DFT results

Formula & Symmetry & System & Theory & Remark & Result \\
\hline
Na₃Cr₂VO₆ & C2/m & - & HSE & - & computed least direct gap 2.82 eV \\
Bi₃SbTe₆ & R-3m & mobile holes (h⁺) & HSE06 with spin–orbit coupling & - & highest power factor over relaxation time (300 K) 17 ×10¹⁰ W/(m K² s); highest power factor over relaxation time (600 K) 33 ×10¹⁰ W/(m K² s); highest power factor over relaxation time (900 K) 44 ×10¹⁰ W/(m K² s) \\
NiInTiS₃ & P2₁/m & - & r²SCAN & - & formation energy -0.95 eV per atom \\
Sc₅ZrRh₄ & P4/mmm & Ti-for-Sc substitution (site 1 of 3), sublattice concentration 1/20 & r²SCAN & - & substitution energy 0.67 eV \\
CaMoF6 & R-3 & - & r²SCAN+U & - & vibrational free energy (50 K) 46 meV/atom; vibrational free energy (100 K) 43 meV/atom; vibrational free energy (200 K) 27 meV/atom; vibrational free energy (298 K) 2 meV/atom; vibrational free energy (600 K) -115 meV/atom; vibrational free energy (1000 K) -328 meV/atom \\
Cs₂Gd₆N₂Te₇ & C2/m & - & r²SCAN+rVV10 & without LO-TO splitting & highest zone-center phonon 544 cm⁻¹ \\
SrVO2(SeO3)F & Pbca & N on O's site, site 8c at 0.23 0.04 0.06 & r²SCAN with HSE06 band edges & further charges may be stable & emission width at 300 K (electron capture at charge 0) 0.64 eV \\
SrCa₅Mn₄Ga₂O₁₆ & Pm & - & r²SCAN+U & - & electrons per atom (filled shells, Mn 3d) 4.9; band centre from the Fermi level (filled shells, Mn 3d) -4.46 eV; electrons per atom (filled shells, Ga 4s) 0.5; band centre from the Fermi level (filled shells, Ga 4s) -7.07 eV; electrons per atom (filled shells, Ga 4p) 0.8; band centre from the Fermi level (filled shells, Ga 4p) -4.79 eV \\
BaF₂ (110)/Si₂CN₄ (100) heterostructure & - & - & r²SCAN+rVV10 with HSE06 band edges & - & valence offset (film less substrate) -2.39 eV; conduction offset (film less substrate) 0.677 eV \\
LaNi₂Si & R-3m & - & r²SCAN & - & resistivity from phonons at 300 K (in the basal plane) 12.14 μΩ cm; resistivity from phonons at 300 K (along c) 47.32 μΩ cm; electron-phonon coupling constant λ 0.354; electrons' mean free path at 300 K 7.734 nm \\
AlB₂P₂As & I-4m2 & (100) plane strained biaxially by +1.5% & r²SCAN+D4 & - & energy relative to the unstrained cell 6.468 meV/atom; mean in-plane stress, positive in tension 4.590 GPa \\
La(NO₃)₃ & P2₁/c & - & r²SCAN+rVV10 shifted to the HSE06 gap & - & onset of direct absorption at 1 per μm 5.53 eV; computed onset above band gap 0.22 eV; onset of direct absorption at 10 per μm 6.47 eV; direct absorption at 589 nm 0.00 per μm; efficiency of an ideal solar cell 0.5 μm thick by direct absorption 0.0 % \\
GeTeS glass (atomic ratio Ge:Te:S = 21:14:65) & - & - & r²SCAN with HSE06's shift & a learned potential made the glass & refractive index at 1550 nm 2.356 \\
ScIn(BO₃)₂ & R-3 & Tb-for-In substitution, under the most favorable growth conditions for the defect & r²SCAN with HSE06 band edges & further charges may be stable & formation energy with Fermi level at valence band top (charge 0) 0.29 eV \\
LiNiPaO₄ & Imma & - & r²SCAN+U shifted to the HSE06 gap & - & refractive index at long wavelengths 1.94; electronic permittivity 3.78; refractive index at 589 nm 1.98; birefringence at long wavelengths 0.155; birefringence at 589 nm 0.163; Abbe number 38 \\
LaNi3AuGa & P2/m & - & r²SCAN & - & formation energy -0.47 eV per atom \\
Li₄RuPdGa₂ & P-4m2 & - & r²SCAN & - & mean Bader charge (Li) 0.84 e; mean Bader charge (Ru) -1.37 e; mean Bader charge (Pd) -1.30 e; mean Bader charge (Ga) -0.34 e \\
Ba₃SiO₅ & I4/mcm & - & r²SCAN+D3(BJ) & - & formation energy -3.22 eV per atom \\
AgCuAuI₂Br₂ & C2 & 1/1 superlattice & r²SCAN & - & formation energy -0.33 eV per atom \\
Mg₂Al & C2/m & - & r²SCAN & - & plasma frequency 7.84 eV; rms Fermi velocity 11.1 ×10⁵ m/s; resistivity times mean free path 9.44 ×10⁻¹⁶ Ω m²; lowest plasma frequency 7.49 eV; highest plasma frequency 8.15 eV; resistivity times mean free path along best axis 8.81 ×10⁻¹⁶ Ω m² \\
EuNpO₃ & Pnma & - & r²SCAN & - & cohesive energy 6.45 eV/atom; density 9.31 g/cm³; formation energy with spin-orbit coupling -3.433 eV/atom \\
VTaSiC₃ & P3m1 & ε_[1-100] = +1%, uniaxial & PBEsol+SOC & - & density of states within about 0.2 eV of the Fermi level 0.473 states/eV per atom \\
Zr₁₉.₂Y₁₀.₇Ta₄.₅O₆₅.₆ glass & - & - & r²SCAN+rVV10 & a learned potential made the glass & density 5.838 g/cm³; Young's modulus 132.929 GPa; mean coordination of the cations 6.441; mean bond length 2.170 Å; formation energy -3.652 eV/atom \\
MnNi4Sb & C2/m & - & r²SCAN & - & sizes of spin moments (with spin-orbit coupling, Mn) 3.55 μB \\
MgIr₂B₂ & Fddd & - & r²SCAN & - & computed band gap with spin-orbit coupling 0.00 eV \\
HoAs (100)/Ru (0001) junction, coincidence cell 2 & - & - & r²SCAN+rVV10 & - & work of separation 2.64 J/m²; shortest distance across 2.51 Å; contact potential -1.14 eV \\
Ba₆ZrSe₅O₃ & Fmm2 & - & r²SCAN & - & formation energy -2.45 eV per atom \\
C₆H₈N₁₀O₁₀ & P-1 & - & rVV10 & doubtful & hole mass (harmonic mean over directions) 2.720 m_e \\
Ni₁₃Pd₂ & P-1 & - & r²SCAN & - & elastic constant (C24) 7.4 GPa; elastic constant (C25) -2.6 GPa; elastic constant (C26) -2.1 GPa; elastic constant (C34) -16.4 GPa; elastic constant (C35) -4.5 GPa; elastic constant (C36) -2.7 GPa \\
InGeIrO₆ & P-31c & - & r²SCAN with spin–orbit coupling & - & orbital moments (spins along c, Ir) 0.149 μB; orbital moments (spins along [1 −1 0], Ir) 0.252 μB \\
LaMgAl11O19 & P63mc & - & r²SCAN & - & elastic constant (C11) 413 GPa; elastic constant (C12) 165 GPa; elastic constant (C13) 103 GPa; elastic constant (C33) 322 GPa; elastic constant (C44) 110 GPa \\
wurtzite CdSe & P63mc & Se vacancy & HSE & further charges may be stable & transition level above valence band (+2/0) 1.10 eV; transition level below conduction band (+2/0) 0.48 eV \\